Simulation summary

YRh4B4 (space group #86)
functional: DFT-r2SCAN
resistivity × MFP, worst axis: 44.6 ×10⁻¹⁶ Ω m²

M-LiTa3O8, hole-type charge carriers
functional: HSE06 + SOC
max. power factor/τ (T = 300 K): 7.7 ×10¹⁰ W/(m K² s)
max. power factor/τ (T = 600 K): 15 ×10¹⁰ W/(m K² s)
max. power factor/τ (T = 900 K): 18 ×10¹⁰ W/(m K² s)

Sn6P3Se4S2 (space group C2/m)
functional: r2SCAN+D3(BJ)
remark: doubtful
lattice parameter c: 9.486 angstrom

Sc4BSe3 (space group #65)
functional: DFT-r2SCAN
mean Bader atomic volume of scandium: 11.1 Å3
mean Bader atomic volume of boron: 23.0 Å3
mean Bader atomic volume of selenium: 28.6 Å3

Nb2SbO6 (space group #15)
functional: DFT-r2SCAN
Nb 4d projected DOS at the Fermi level (states/eV per Nb atom): 0.49
Sb 5s projected DOS at the Fermi level (states/eV per Sb atom): 0.002
Sb 5p projected DOS at the Fermi level (states/eV per Sb atom): 0.048
O 2p projected DOS at the Fermi level (states/eV per O atom): 0.026

Cs6Hg2Cl (space group #14)
functional: DFT-r2SCAN
size of the spin moment per mercury atom with spin-orbit interaction included: 0.21 μB

ScGeSe (space group #129)
functional: DFT-r2SCAN
superconducting pairing gap: 0.33 meV
spread in the pairing gap Δ: 110 %
λ_L: 46 nm
ξ: 330 nm
phonon-enhanced Sommerfeld coefficient: 3.5 mJ/(K² mol of formula units)
total DOS at the Fermi level (both spins): 0.32 per eV per atom

ordered HfGa0.75Al0.25 (space group #25)
functional: PET-OMat-S (machine-learned potential)
G_H: 64.48 GPa
E_VRH: 163.1 GPa
ν_H: 0.265
longitudinal wave velocity of the polycrystalline aggregate: 4.395 km/s
shear sound speed (polycrystalline): 2.486 km/s
Θ_D (elastic): 309.0 K

Ti3VS6 (space group #148)
functional: DFT-r2SCAN
V_zz at the V nucleus: -0.26 ×10²¹ V/m²
EFG asymmetry parameter η at the V site: 0.42
size of the V NMR quadrupolar coupling C_Q: 0.324 MHz
highest NQR transition frequency for V: 0.068 MHz
V_zz at the S nucleus: -1.67 ×10²¹ V/m²
EFG asymmetry parameter η at the S site: 0.77

ScZrAu2Zn2 (space group #164)
functional: DFT-r2SCAN
formation enthalpy: -0.59 eV per atom

VF5 (space group P212121)
functional: r2SCAN+rVV10
F_vib including zero-point energy at 50 K: 63 meV per atom
F_vib including zero-point energy at 100 K: 61 meV per atom
F_vib including zero-point energy at 200 K: 48 meV per atom
F_vib including zero-point energy at 298 K: 28 meV per atom
F_vib including zero-point energy at 600 K: -71 meV per atom
F_vib including zero-point energy at 1000 K: -257 meV per atom

RbLiMoO4 (space group Cc), Ni on Li's site, in the growth that favours it most
functional: r2SCAN with HSE06 band edges
defect formation energy at the valence band maximum (q = +2): -3.42 eV
defect formation energy at the valence band maximum (q = +1): -2.50 eV
defect formation energy at the valence band maximum (q = 0): 1.20 eV
defect formation energy at the valence band maximum (q = -1): 6.47 eV